DFT results

With r²SCAN+rVV10, we obtain for CdPd2Ba in Pmmn, No. 59 an elastic shear modulus of 19 GPa and a modulus of elasticity in tension of 51 GPa.

Calculations on ZrSc3Ag3S8 in R-3m, No. 166 with DFT-r2SCAN yield an elastic shear modulus of 14.1 GPa, a modulus of elasticity in tension of 39.4 GPa, a Poisson ratio (ν) of 0.40, a crystal density of 4.33 g/cm^3, an incompressibility K of 64.1 GPa and a universal anisotropy index A^U of 24.